Calculated properties

Q: What does AM05 give for Ge1 Sb2 Te4 in I4̄m2, No. 119?
A: The unit cell volume is 432.4 Å³, the number of formula units Z is 2 and the volume per atom is 30.89 Å³.

Q: What does r2SCAN give for C1 N2 Nb3 in Ima2, No. 46?
A: The unit-cell volume (Z = 4) is 281.3 Å³.

Task: estimate the r2SCAN+U result for the barium lanthanum iron oxide BaLaFeO₄ in I4mm, No. 107.
Answer: unit-cell volume (Z = 2) 202.4 Å³

Task: estimate the r2SCAN+U result for Fe3TiO6 in P1.
Answer: unit cell volume 207.8 Å³ and number of formula units Z 2

Q: What does WC give for intermetallic CaAg₆Ga₂ in P4/mmm, No. 123?
A: The unit-cell volume is 167.8 Å³ and the number of formula units Z is 1.

Q: What does r2SCAN give for the potassium platinum bromide K₂PtBr₄ in P4/mmm, No. 123?
A: The unit cell volume (Z = 1) is 238.2 Å³.

Task: estimate the r2SCAN+rVV10 result for Au2ScRuO6 in Imma.
Answer: volume of the unit cell (Z = 4) 490.0 Å³ and volume per atom 12.25 Å³

Q: What does PBEsol give for the copper germanide Cu₅Ge in Cmmm, No. 65?
A: The unit cell volume is 142.7 Å³ and the number of atoms in the cell is 12.

Task: estimate the r2SCAN result for HfZrSnC in P-6m2.
Answer: conventional cell volume (Z = 2) 141.6 Å³

Q: What does PET-OMat-S (machine-learned potential) give for Ge2 Nb1 O8 Y1 in I4̄m2, No. 119?
A: The cell volume V (Z = 2) is 295.5 Å³.

Task: estimate the MACE-MPA-0 (machine-learned potential) result for intermetallic ErPdGa in Pnma, No. 62.
Answer: unit cell volume 233.8 Å³ and number of atoms in the cell 12

Q: What does r2SCAN give for K3 O13 Si2 Ta3 in P6̄2m, No. 189?
A: The unit cell volume (Z = 2) is 558.6 Å³ and the volume per atom is 13.30 Å³.

Q: What does HSE06 give for the lanthanum bismuth oxide LaBiO₃ in Pnma, No. 62?
A: The volume of the unit cell (20 atoms) is 328.6 Å³.

Q: What does r2SCAN+rVV10 give for IrPS in P213?
A: The unit cell volume is 180.7 Å³ and the number of atoms in the cell is 12.

Q: What does r2SCAN give for Rb4 S1 Se1 in P4/mmm, No. 123?
A: The unit cell volume is 247.4 Å³ and the number of formula units Z is 1.

Q: What does LDA give for the rubidium gold sulfide RbAuS in P6̄m2, No. 187?
A: The unit-cell volume (3 atoms) is 74.98 Å³.